Computed values

We ran PBEsol on tetragonal In$_{4}$NAs$_{2}$Sb in I-4 and found that its unit cell volume (16 atoms) is 411.1 Å³ and its volume per atom is 25.69 Å³.

We ran SevenNet-0 (machine-learned potential) on trigonal AlMgLiF$_{6}$ in P-31c and found that its cell volume is 184.5 Å³ and its number of formula units Z is 2.

We ran vdW-DF2 on monoclinic lithium azide (LiN$_{3}$) in C2/m and found that its cell volume V (Z = 2) is 90.32 Å³.

We ran r2SCAN+D4 on Th in Fm-3m and found that its cell volume V is 126.2 Å³ and its number of atoms in the cell is 4.

When Ca3Mn2O7 in Cmc21 is calculated with r2SCAN+U, the unit-cell volume is 531.4 Å³, the number of formula units Z is 4 and the volume per atom is 11.07 Å³.

We ran HISS on tetragonal Ag$_{2}$Ti in P4/nmm and found that its conventional cell volume (6 atoms) is 104.6 Å³ and its volume per atom is 17.44 Å³.

When HgNbO3 in P-3 is calculated with r2SCAN+rVV10, the unit cell volume is 180.6 Å³ and the number of atoms in the cell is 10.

When monoclinic Pt$_{2}$Co$_{2}$GeSi$_{3}$ in Pm is calculated with PBEsol, the volume of the conventional unit cell is 107.2 Å³ and the number of formula units Z is 1.